First-principles data

We ran DFT-r2SCAN on NaBaZr2F11 (I41/a, #88) and found that its barium 5p occupation number per atom is 5.9, its centroid of the occupied Ba 5p PDOS (E_VBM = 0) is -8.16 eV, its zirconium 4d occupation number per atom is 1.4, its centroid of the occupied Zr 4d PDOS (E_VBM = 0) is -2.85 eV, its fluorine 2p occupation number per atom is 5.6 and its centroid of the occupied F 2p PDOS (E_VBM = 0) is -1.51 eV.
We ran DFT-r2SCAN on Mg14FeSb (P-6m2, #187) and found that its iron 3d occupation number per atom is 6.7, its iron 3d band centre (filled states only, Fermi level at zero) is -2.99 eV, its antimony 5s occupation number per atom is 1.9, its antimony 5s band centre (filled states only, Fermi level at zero) is -9.80 eV, its antimony 5p occupation number per atom is 4.7 and its antimony 5p band centre (filled states only, Fermi level at zero) is -3.46 eV.
We ran DFT-r2SCAN on RbNaScF5 (C2/c, #15) and found that its rubidium 4p occupation number per atom is 6.0, its centroid of the occupied Rb 4p PDOS (E_VBM = 0) is -6.51 eV, its scandium 3d occupation number per atom is 1.0, its centroid of the occupied Sc 3d PDOS (E_VBM = 0) is -1.71 eV, its fluorine 2p occupation number per atom is 5.7 and its centroid of the occupied F 2p PDOS (E_VBM = 0) is -0.95 eV.
When LaRh2GeBi (P4/nmm, #129) is calculated with DFT-r2SCAN, the lanthanum 5d occupation number per atom is 2.1, the lanthanum 5d band centre (filled states only, Fermi level at zero) is -2.37 eV, the lanthanum 4f occupation number per atom is 0.2, the lanthanum 4f band centre (filled states only, Fermi level at zero) is -1.76 eV, the rhodium 4d occupation number per atom is 8.4 and the rhodium 4d band centre (filled states only, Fermi level at zero) is -2.51 eV.
When Y2Fe3Sn5 (C2/m) is calculated with DFT-r2SCAN, the yttrium 4d occupation number per atom is 2.2, the yttrium 4d band centre (filled states only, Fermi level at zero) is -2.44 eV, the iron 3d occupation number per atom is 6.9, the iron 3d band centre (filled states only, Fermi level at zero) is -2.47 eV, the tin 5s occupation number per atom is 1.4 and the tin 5s band centre (filled states only, Fermi level at zero) is -7.89 eV.
We ran r2SCAN+rVV10 on WMoSe2S2 (P-6m2) and found that its sulfur 3p occupation number per atom is 4.3 and its centroid of the occupied S 3p PDOS (E_VBM = 0) is -4.30 eV.
We ran DFT-r2SCAN on Tl2U3HfO12 (R-3m, #166) and found that its thallium 6s occupation number per atom is 1.9, its centroid of the occupied Tl 6s PDOS (E_VBM = 0) is -3.01 eV, its thallium 6p occupation number per atom is 0.3, its centroid of the occupied Tl 6p PDOS (E_VBM = 0) is -2.28 eV, its uranium 6d occupation number per atom is 1.7 and its centroid of the occupied U 6d PDOS (E_VBM = 0) is -3.23 eV.
When Si2BAs (I-42d, #122) is calculated with DFT-r2SCAN, the arsenic 4p occupation number per atom is 3.6 and the centroid of the occupied As 4p PDOS (E_VBM = 0) is -4.13 eV.